Simulation summary

YAu₂Si (Pnma, No. 62) by r2SCAN → plasma energy 3.58 eV, root-mean-square Fermi velocity 5.62 ×10⁵ m/s, ρλ 22.3 ×10⁻¹⁶ Ω m², plasma frequency along the direction where it is lowest 2.94 eV, plasma frequency along the direction where it is highest 4.56 eV, product of resistivity and electron mean free path along the most favourable axis 13.2 ×10⁻¹⁶ Ω m²
BaCuGe (P2₁3, No. 198) by r2SCAN → plasma energy 1.84 eV, root-mean-square Fermi velocity 2.82 ×10⁵ m/s, ρλ 44.3 ×10⁻¹⁶ Ω m²
Zr₄SiC₂P (P6̄m2, No. 187) by r2SCAN → plasma energy 3.18 eV, root-mean-square Fermi velocity 4.14 ×10⁵ m/s, ρλ 21.4 ×10⁻¹⁶ Ω m², plasma frequency along the direction where it is lowest 1.77 eV, plasma frequency along the direction where it is highest 3.69 eV, product of resistivity and electron mean free path along the most favourable axis 16.4 ×10⁻¹⁶ Ω m²
Sc₈FeAl₂ (C2/m, No. 12) by r2SCAN → plasma energy 1.69 eV, root-mean-square Fermi velocity 1.83 ×10⁵ m/s, ρλ 33.5 ×10⁻¹⁶ Ω m², plasma frequency along the direction where it is lowest 1.34 eV, plasma frequency along the direction where it is highest 1.91 eV, product of resistivity and electron mean free path along the most favourable axis 26.8 ×10⁻¹⁶ Ω m²
La2Pt5Ga4 (Fmmm) by r2SCAN → plasma energy 3.51 eV, root-mean-square Fermi velocity 4.59 ×10⁵ m/s, ρλ 19.5 ×10⁻¹⁶ Ω m², plasma frequency along the direction where it is lowest 2.50 eV, plasma frequency along the direction where it is highest 4.84 eV, product of resistivity and electron mean free path along the most favourable axis 11.0 ×10⁻¹⁶ Ω m²
Sr₃Pd₂Zn₉ (Immm, No. 71) by r2SCAN → plasma energy 4.35 eV, root-mean-square Fermi velocity 5.59 ×10⁵ m/s, ρλ 15.7 ×10⁻¹⁶ Ω m², plasma frequency along the direction where it is lowest 3.64 eV, plasma frequency along the direction where it is highest 5.14 eV, product of resistivity and electron mean free path along the most favourable axis 11.2 ×10⁻¹⁶ Ω m²
Zr₂Mn₃Ga (R3̄m, No. 166) by r2SCAN → plasma energy 2.00 eV, root-mean-square Fermi velocity 1.91 ×10⁵ m/s, ρλ 25.1 ×10⁻¹⁶ Ω m²
Ti₃RhSi₃ (Cmcm, No. 63) by r2SCAN → plasma energy 2.46 eV, root-mean-square Fermi velocity 2.75 ×10⁵ m/s, ρλ 23.8 ×10⁻¹⁶ Ω m², plasma frequency along the direction where it is lowest 2.02 eV, plasma frequency along the direction where it is highest 3.11 eV, product of resistivity and electron mean free path along the most favourable axis 15.5 ×10⁻¹⁶ Ω m²
ZrNi₂Ge₂ (P4/nmm, No. 129) by r2SCAN → plasma energy 3.90 eV, root-mean-square Fermi velocity 4.67 ×10⁵ m/s, ρλ 16.1 ×10⁻¹⁶ Ω m², plasma frequency along the direction where it is lowest 3.64 eV, plasma frequency along the direction where it is highest 4.02 eV, product of resistivity and electron mean free path along the most favourable axis 14.4 ×10⁻¹⁶ Ω m²
LaSc₂In₂ (P4/mbm, No. 127) by r2SCAN → plasma energy 2.87 eV, root-mean-square Fermi velocity 3.17 ×10⁵ m/s, ρλ 21.3 ×10⁻¹⁶ Ω m², plasma frequency along the direction where it is lowest 2.07 eV, plasma frequency along the direction where it is highest 4.02 eV, product of resistivity and electron mean free path along the most favourable axis 13.0 ×10⁻¹⁶ Ω m²
CoPtP (P4/nmm, No. 129) by r2SCAN → plasma energy 2.64 eV, root-mean-square Fermi velocity 3.63 ×10⁵ m/s, ρλ 30.5 ×10⁻¹⁶ Ω m², plasma frequency along the direction where it is lowest 2.57 eV, plasma frequency along the direction where it is highest 2.76 eV, product of resistivity and electron mean free path along the most favourable axis 30.0 ×10⁻¹⁶ Ω m²
Ca₃La₂Ru₂ (C2/m, No. 12) by r2SCAN → plasma energy 2.54 eV, root-mean-square Fermi velocity 3.36 ×10⁵ m/s, ρλ 27.9 ×10⁻¹⁶ Ω m², plasma frequency along the direction where it is lowest 1.96 eV, plasma frequency along the direction where it is highest 2.90 eV, product of resistivity and electron mean free path along the most favourable axis 20.7 ×10⁻¹⁶ Ω m²
SnRuS (P21/c) by r2SCAN → plasma energy 2.22 eV, root-mean-square Fermi velocity 2.92 ×10⁵ m/s, ρλ 32.2 ×10⁻¹⁶ Ω m², plasma frequency along the direction where it is lowest 1.79 eV, plasma frequency along the direction where it is highest 2.59 eV, product of resistivity and electron mean free path along the most favourable axis 23.7 ×10⁻¹⁶ Ω m²
Ca₃Cu₂Al₃ (Pnma, No. 62) by r2SCAN → plasma energy 2.63 eV, root-mean-square Fermi velocity 3.24 ×10⁵ m/s, ρλ 25.5 ×10⁻¹⁶ Ω m², plasma frequency along the direction where it is lowest 2.46 eV, plasma frequency along the direction where it is highest 2.73 eV, product of resistivity and electron mean free path along the most favourable axis 24.3 ×10⁻¹⁶ Ω m²
YRuPtSi₂ (I4̄m2, No. 119) by r2SCAN → plasma energy 4.36 eV, root-mean-square Fermi velocity 5.35 ×10⁵ m/s, ρλ 16.3 ×10⁻¹⁶ Ω m², plasma frequency along the direction where it is lowest 3.79 eV, plasma frequency along the direction where it is highest 5.32 eV, product of resistivity and electron mean free path along the most favourable axis 12.0 ×10⁻¹⁶ Ω m²
TiV3Al2 (P4/nmm) by r2SCAN → plasma energy 2.58 eV, root-mean-square Fermi velocity 2.77 ×10⁵ m/s, ρλ 22.5 ×10⁻¹⁶ Ω m², plasma frequency along the direction where it is lowest 0.51 eV, plasma frequency along the direction where it is highest 3.14 eV, product of resistivity and electron mean free path along the most favourable axis 15.3 ×10⁻¹⁶ Ω m²
Au₄Ga₄Sn₃ (Immm, No. 71) by r2SCAN → plasma energy 6.52 eV, root-mean-square Fermi velocity 9.54 ×10⁵ m/s, ρλ 11.6 ×10⁻¹⁶ Ω m², plasma frequency along the direction where it is lowest 5.41 eV, plasma frequency along the direction where it is highest 7.55 eV, product of resistivity and electron mean free path along the most favourable axis 9.01 ×10⁻¹⁶ Ω m²
LaRh₂PdGa₄ (R3̄m, No. 166) by r2SCAN → plasma energy 4.57 eV, root-mean-square Fermi velocity 5.68 ×10⁵ m/s, ρλ 14.8 ×10⁻¹⁶ Ω m², plasma frequency along the direction where it is lowest 2.74 eV, plasma frequency along the direction where it is highest 5.25 eV, product of resistivity and electron mean free path along the most favourable axis 11.9 ×10⁻¹⁶ Ω m²
Ni2VGa (P4/mmm) by r2SCAN → plasma energy 4.26 eV, root-mean-square Fermi velocity 4.23 ×10⁵ m/s, ρλ 12.9 ×10⁻¹⁶ Ω m², plasma frequency along the direction where it is lowest 4.10 eV, plasma frequency along the direction where it is highest 4.58 eV, product of resistivity and electron mean free path along the most favourable axis 12.3 ×10⁻¹⁶ Ω m²
EuNiAs2 (Cmcm) by r2SCAN → plasma energy 3.15 eV, root-mean-square Fermi velocity 3.97 ×10⁵ m/s, ρλ 21.7 ×10⁻¹⁶ Ω m², plasma frequency along the direction where it is lowest 1.55 eV, plasma frequency along the direction where it is highest 4.26 eV, product of resistivity and electron mean free path along the most favourable axis 12.9 ×10⁻¹⁶ Ω m²
CoNi₄Ga₅ (P4/mmm, No. 123) by r2SCAN → plasma energy 6.15 eV, root-mean-square Fermi velocity 6.67 ×10⁵ m/s, ρλ 9.01 ×10⁻¹⁶ Ω m², plasma frequency along the direction where it is lowest 5.33 eV, plasma frequency along the direction where it is highest 6.52 eV, product of resistivity and electron mean free path along the most favourable axis 7.92 ×10⁻¹⁶ Ω m²
Zr₂Rh₅In (Pbam, No. 55) by r2SCAN → plasma energy 3.18 eV, root-mean-square Fermi velocity 3.30 ×10⁵ m/s, ρλ 17.8 ×10⁻¹⁶ Ω m², plasma frequency along the direction where it is lowest 2.80 eV, plasma frequency along the direction where it is highest 3.60 eV, product of resistivity and electron mean free path along the most favourable axis 14.1 ×10⁻¹⁶ Ω m²
inverse Heusler Fe₂MnGa by r2SCAN → plasma energy 5.64 eV, root-mean-square Fermi velocity 6.47 ×10⁵ m/s, ρλ 11.4 ×10⁻¹⁶ Ω m², charge-current spin polarization Pj 87 %
Sc₂CuGa₂ (P4/mbm, No. 127) by r2SCAN → plasma energy 3.51 eV, root-mean-square Fermi velocity 3.85 ×10⁵ m/s, ρλ 16.3 ×10⁻¹⁶ Ω m², plasma frequency along the direction where it is lowest 3.37 eV, plasma frequency along the direction where it is highest 3.79 eV, product of resistivity and electron mean free path along the most favourable axis 13.2 ×10⁻¹⁶ Ω m²